| Crystal | Space group | Theory | Result |
|---|---|---|---|
| Cu2ZnGeTe3Se | Cm | PET-MAD-S 1.6 (machine-learned potential) | cell volume 413.1 Å³; number of atoms in the cell 16 |
| SrFe2O4 | P21/c | r²SCAN+U | cell volume (56 atoms) 807.5 Å³ |
| Mg2TiZn6 intermetallic | No. 191 | HISS | cell volume 145.8 Å³; number of atoms in the cell 9 |
| YScO3 (yttrium orthoscandate) | No. 156 | WC | cell volume 60.18 Å³; number of atoms in the cell 5; volume per atom 12.04 Å³ |
| europium cadmium arsenide Eu2CdAs2 | No. 36 | DFT-r2SCAN | cell volume 545.6 Å³; number of atoms in the cell 20 |
| SnGeSe2 | No. 8 | DFT-PBEsol | cell volume 191.6 Å³; number of formula units Z 2 |
| GdBi3O4Cl4 | No. 25 | r²SCAN+rVV10 | cell volume 219.6 Å³; number of atoms in the cell 12; volume per atom 18.30 Å³ |
| Pr2O3 (dipraseodymium trioxide) | No. 167 | DFT-r2SCAN | cell volume (hexagonal axes) 514.8 Å³; number of atoms in the cell 30 |
| monoclinic NbTe2 | C2/m | DFT-PBE | cell volume (18 atoms) 488.6 Å³ |
| yttrium tantalum germanide YTaGe | No. 129 | vdW-DF3-opt2 | cell volume (Z = 2) 124.0 Å³ |
| iron vanadium fluoride FeVF6 | No. 148 | r²SCAN+U | cell volume (hexagonal axes, 24 atoms) 300.2 Å³ |
| RhIrTe2 | P-3m1 | r²SCAN+rVV10 | cell volume (4 atoms) 79.76 Å³ |